First-principles data

r2SCAN predicts that SrZnAs2O7 (P21/c) (at 300 K) has a lattice thermal conductivity along the a axis of 2.4 W/mK, a b-axis lattice thermal conductivity of 2.2 W/mK and a LTC along the c-axis of 2.1 W/mK.
r2SCAN+U predicts that NaMnF4 (P21/c) (at 300 K) has a lattice thermal conductivity along the a axis of 2.0 W/mK, a b-axis lattice thermal conductivity of 2.7 W/mK and a LTC along the c-axis of 3.1 W/mK.
r2SCAN predicts that GaRuF6 (R-3) (at 300 K) has a phonon thermal conductivity of 13 W/mK, an isotopically pure κph of 13 W/mK, a κL at 100 nm grain size of 8.9 W/mK, a thermal diffusivity of the lattice of 4.6 mm²/s, an isochoric volumetric heat capacity of 2.85 MJ/(m³ K) and a heat-capacity-weighted phonon–phonon linewidth in per cent of frequency of 2.4.
r2SCAN predicts that La₂Hf₂O₅Se₂ (I4/mmm) (300 K) has a phonon thermal conductivity of 7.9 W/mK, an isotopically pure κph of 8.0 W/mK, a κL at 100 nm grain size of 5.0 W/mK, a thermal diffusivity of the lattice of 4.2 mm²/s, an isochoric volumetric heat capacity of 1.90 MJ/(m³ K) and a heat-capacity-weighted phonon–phonon linewidth in per cent of frequency of 1.6.
r2SCAN predicts that Ba₄InTaO₈ (Cmmm) (300 K) has a lattice thermal conductivity along the a axis of 3.6 W/mK, a b-axis lattice thermal conductivity of 2.7 W/mK and a LTC along the c-axis of 3.4 W/mK.
r2SCAN+rVV10 gives Cs₃BiO₃ (P2₁3) (300 K) a phonon thermal conductivity of 0.69 W/mK, an isotopically pure κph of 0.69 W/mK, a κL at 100 nm grain size of 0.58 W/mK, a thermal diffusivity of the lattice of 0.50 mm²/s, an isochoric volumetric heat capacity of 1.39 MJ/(m³ K) and a heat-capacity-weighted phonon–phonon linewidth in per cent of frequency of 4.6.
r2SCAN predicts that K₂PtC₂ (P3̄m1) (600 K) has a phonon thermal conductivity of 3.8 W/mK, an isotopically pure κph of 3.8 W/mK, a κL at 100 nm grain size of 3.2 W/mK, a thermal diffusivity of the lattice of 2.3 mm²/s, an isochoric volumetric heat capacity of 1.60 MJ/(m³ K) and a heat-capacity-weighted phonon–phonon linewidth in per cent of frequency of 6.1.
r2SCAN gives Ba₂CuTeO₆ (P1̄) (300 K) a phonon thermal conductivity of 1.4 W/mK, an isotopically pure κph of 1.4 W/mK, a κL at 100 nm grain size of 1.3 W/mK, a thermal diffusivity of the lattice of 0.60 mm²/s, an isochoric volumetric heat capacity of 2.37 MJ/(m³ K) and a heat-capacity-weighted phonon–phonon linewidth in per cent of frequency of 4.2.
r2SCAN+rVV10 predicts that La2MgS4 (Pnma) (at 600 K) has a lattice thermal conductivity along the a axis of 0.95 W/mK, a b-axis lattice thermal conductivity of 1.6 W/mK and a LTC along the c-axis of 1.4 W/mK.
r2SCAN+U predicts that MgVO₃ (Cmcm) (600 K) has a phonon thermal conductivity of 5.5 W/mK, an isotopically pure κph of 5.5 W/mK, a κL at 100 nm grain size of 4.2 W/mK, a thermal diffusivity of the lattice of 2.0 mm²/s, an isochoric volumetric heat capacity of 2.70 MJ/(m³ K) and a heat-capacity-weighted phonon–phonon linewidth in per cent of frequency of 4.1.
r2SCAN predicts that Er₂O₂Se (P3̄m1) (600 K) has a phonon thermal conductivity of 7.1 W/mK, an isotopically pure κph of 7.2 W/mK, a κL at 100 nm grain size of 5.3 W/mK, a thermal diffusivity of the lattice of 3.0 mm²/s, an isochoric volumetric heat capacity of 2.39 MJ/(m³ K) and a heat-capacity-weighted phonon–phonon linewidth in per cent of frequency of 2.4.
r2SCAN+rVV10 gives CdBr₂ (R3̄m) (300 K) a lattice thermal conductivity along the a axis of 2.3 W/mK, a b-axis lattice thermal conductivity of 2.3 W/mK and a LTC along the c-axis of 0.61 W/mK.
r2SCAN predicts that gamma-Cu₂V₂O₇ (600 K) has a lattice thermal conductivity along the a axis of 2.1 W/mK, a b-axis lattice thermal conductivity of 1.5 W/mK and a LTC along the c-axis of 1.7 W/mK.
r2SCAN+U gives MoF3 (R-3c) (at 300 K) a phonon thermal conductivity of 9.2 W/mK, an isotopically pure κph of 9.3 W/mK, a κL at 100 nm grain size of 6.9 W/mK, a thermal diffusivity of the lattice of 3.8 mm²/s, an isochoric volumetric heat capacity of 2.43 MJ/(m³ K) and a heat-capacity-weighted phonon–phonon linewidth in per cent of frequency of 2.4.
r2SCAN gives Ag₂ZrTeO₆ (R3̄) (300 K) a phonon thermal conductivity of 4.0 W/mK, an isotopically pure κph of 4.0 W/mK, a κL at 100 nm grain size of 3.3 W/mK, a thermal diffusivity of the lattice of 1.5 mm²/s, an isochoric volumetric heat capacity of 2.71 MJ/(m³ K) and a heat-capacity-weighted phonon–phonon linewidth in per cent of frequency of 2.8.
r2SCAN gives monoclinic CoGe (600 K) (remark: metallic, and in good metals electrons carry most of the heat; by r2SCAN, their part is 49 W/(m K) at 300 K; the lattice part leaves out scattering by electrons, so may be too high) a lattice thermal conductivity along the a axis of 1.9 W/mK, a b-axis lattice thermal conductivity of 2.9 W/mK and a LTC along the c-axis of 2.6 W/mK.
r2SCAN gives monoclinic SrAl₂Si₂O₈ (C2/c) (300 K) a phonon thermal conductivity of 1.6 W/mK, an isotopically pure κph of 1.6 W/mK, a κL at 100 nm grain size of 1.5 W/mK, a thermal diffusivity of the lattice of 0.81 mm²/s, an isochoric volumetric heat capacity of 1.98 MJ/(m³ K) and a heat-capacity-weighted phonon–phonon linewidth in per cent of frequency of 3.5.
r2SCAN gives layered LiNbO₂ (300 K) a lattice thermal conductivity along the a axis of 28 W/mK, a b-axis lattice thermal conductivity of 28 W/mK and a LTC along the c-axis of 5.3 W/mK.
r2SCAN predicts that KBPO4F (Cc) (at 300 K) has a phonon thermal conductivity of 3.0 W/mK, an isotopically pure κph of 3.1 W/mK, a κL at 100 nm grain size of 2.6 W/mK, a thermal diffusivity of the lattice of 1.5 mm²/s, an isochoric volumetric heat capacity of 1.99 MJ/(m³ K) and a heat-capacity-weighted phonon–phonon linewidth in per cent of frequency of 2.6.
r2SCAN predicts that BaSbAsO₆ (P312) (300 K) has a lattice thermal conductivity along the a axis of 9.9 W/mK, a b-axis lattice thermal conductivity of 9.9 W/mK and a LTC along the c-axis of 4.5 W/mK.
r2SCAN gives poitevinite (CuSO₄·H₂O) (300 K) a b-axis lattice thermal conductivity of 2.1 W/mK and a LTC along the c-axis of 2.1 W/mK.
r2SCAN+U gives TiV2O6 (Cm) (at 300 K) a phonon thermal conductivity of 8.9 W/mK, an isotopically pure κph of 8.9 W/mK, a κL at 100 nm grain size of 5.2 W/mK, a thermal diffusivity of the lattice of 3.2 mm²/s, an isochoric volumetric heat capacity of 2.75 MJ/(m³ K) and a heat-capacity-weighted phonon–phonon linewidth in per cent of frequency of 2.4.
r2SCAN predicts that RbDyO2 (R-3m) (at 300 K) has a lattice thermal conductivity along the a axis of 9.8 W/mK, a b-axis lattice thermal conductivity of 9.8 W/mK and a LTC along the c-axis of 4.3 W/mK.
r2SCAN predicts that Ba₂CaWN₄ (Fddd) (300 K) has a phonon thermal conductivity of 0.83 W/mK, an isotopically pure κph of 0.83 W/mK, a κL at 100 nm grain size of 0.78 W/mK, a thermal diffusivity of the lattice of 0.45 mm²/s and an isochoric volumetric heat capacity of 1.85 MJ/(m³ K).
r2SCAN+U gives LiMn(SO4)(OH) (P21/c) (at 300 K) a phonon thermal conductivity of 2.8 W/mK, an isotopically pure κph of 2.8 W/mK, a κL at 100 nm grain size of 2.2 W/mK, a thermal diffusivity of the lattice of 1.1 mm²/s and an isochoric volumetric heat capacity of 2.48 MJ/(m³ K).
r2SCAN gives monoclinic GaAlO₃ (300 K) a phonon thermal conductivity of 26 W/mK, an isotopically pure κph of 27 W/mK, a κL at 100 nm grain size of 14 W/mK, a thermal diffusivity of the lattice of 9.2 mm²/s, an isochoric volumetric heat capacity of 2.88 MJ/(m³ K) and a heat-capacity-weighted phonon–phonon linewidth in per cent of frequency of 0.91.
r2SCAN predicts that ZnAl4As4Se (R3m) (at 600 K) has a phonon thermal conductivity of 10 W/mK, an isotopically pure κph of 10 W/mK, a κL at 100 nm grain size of 6.1 W/mK, a thermal diffusivity of the lattice of 5.9 mm²/s, an isochoric volumetric heat capacity of 1.76 MJ/(m³ K) and a heat-capacity-weighted phonon–phonon linewidth in per cent of frequency of 1.3.
r2SCAN+rVV10 predicts that Gd₂Cl₃ (C2/m) (600 K) has a phonon thermal conductivity of 1.7 W/mK, an isotopically pure κph of 1.7 W/mK, a κL at 100 nm grain size of 1.3 W/mK, a thermal diffusivity of the lattice of 1.1 mm²/s, an isochoric volumetric heat capacity of 1.54 MJ/(m³ K) and a heat-capacity-weighted phonon–phonon linewidth in per cent of frequency of 3.1.
r2SCAN predicts that Nd2O2(O2) (C2/m) (at 300 K) has a phonon thermal conductivity of 11 W/mK, an isotopically pure κph of 11 W/mK, a κL at 100 nm grain size of 7.0 W/mK, a thermal diffusivity of the lattice of 4.9 mm²/s, an isochoric volumetric heat capacity of 2.31 MJ/(m³ K) and a heat-capacity-weighted phonon–phonon linewidth in per cent of frequency of 1.6.
r2SCAN+rVV10 gives YAsS4 (P-1) (at 300 K) a phonon thermal conductivity of 2.5 W/mK, an isotopically pure κph of 2.5 W/mK, a κL at 100 nm grain size of 1.7 W/mK, a thermal diffusivity of the lattice of 1.6 mm²/s, an isochoric volumetric heat capacity of 1.51 MJ/(m³ K) and a heat-capacity-weighted phonon–phonon linewidth in per cent of frequency of 1.7.
r2SCAN gives Pr2Be2GeO7 (P-421m) (at 600 K) a lattice thermal conductivity along the a axis of 3.9 W/mK, a b-axis lattice thermal conductivity of 3.9 W/mK and a LTC along the c-axis of 4.2 W/mK.
r2SCAN predicts that Ca2MoO5 (C2) (at 300 K) has a lattice thermal conductivity along the a axis of 5.9 W/mK, a b-axis lattice thermal conductivity of 4.0 W/mK and a LTC along the c-axis of 6.2 W/mK.